Simulation summary

DFT-r2SCAN predicts that In$_{2}$Ga$_{3}$P$_{4}$As (space group #8) has a cell volume V (20 atoms) of 455.6 Å³.

DFT-PBEsol gives CsGe (space group #63) a cell volume V of 305.0 Å³, a number of formula units Z of 4 and a volume per atom of 38.12 Å³.

B3LYP predicts that Nd3Ga3Ge2O10S3 (space group P-62c) has a cell volume V of 669.5 Å³, a number of formula units Z of 2 and a volume per atom of 15.94 Å³.

r2SCAN+D3(BJ) predicts that MgLa$_{2}$Y (space group #99) has a cell volume V of 127.5 Å³, a number of atoms in the cell of 4 and a volume per atom of 31.88 Å³.

PET-MAD-S 1.6 (machine-learned potential) gives Cs$_{2}$AgCl (space group #63) a cell volume V of 697.2 Å³ and a number of atoms in the cell of 16.

DFT-r2SCAN predicts that Ag (space group #229) has a cell volume V (2 atoms) of 34.82 Å³.

DFT-PBEsol gives Y$_{2}$NiSi$_{3}$ (space group #70) a cell volume V of 1725 Å³, a number of atoms in the cell of 96 and a volume per atom of 17.97 Å³.

MACE-MPA-0 (machine-learned potential) gives NiSn8Sb (space group C222) a cell volume V of 524.7 Å³ and a number of formula units Z of 2.

DFT-r2SCAN gives PbLa$_{2}$SnO$_{6}$ (space group #146) a cell volume V (hexagonal axes) of 486.9 Å³ and a number of atoms in the cell of 30.

DFT-PBE predicts that NbI5 (space group P-1) has a cell volume V (12 atoms) of 559.8 Å³ and a volume per atom of 46.65 Å³.

PBE+D3(BJ) predicts that SbInSe$_{2}$Te (space group #160) has a cell volume V (hexagonal axes) of 412.2 Å³ and a number of atoms in the cell of 15.

rev-vdW-DF2 gives PdPtTe$_{3}$ (space group #166) a cell volume V (hexagonal axes, 30 atoms) of 721.2 Å³.

MACE-MPA-0 (machine-learned potential) predicts that Sr$_{3}$PtO$_{4}$ (space group #139) has a cell volume V of 261.3 Å³, a number of formula units Z of 2 and a volume per atom of 16.33 Å³.

DFT-PBE predicts that Zr6Fe8Cu15 (space group Fm-3m) has a cell volume V (116 atoms) of 1640 Å³ and a volume per atom of 14.14 Å³.

DFT-PBEsol gives MgZnSSe (space group R3m) a cell volume V (hexagonal axes, 24 atoms) of 539.5 Å³.

DFT-r2SCAN gives La$_{3}$RuPt$_{2}$ (space group #123) a cell volume V of 142.3 Å³ and a number of atoms in the cell of 6.